Computed values

As2 Cs2 Sn1 [#72] | PBEsol | volume of the conventional unit cell (Z = 4): 780.9 Å³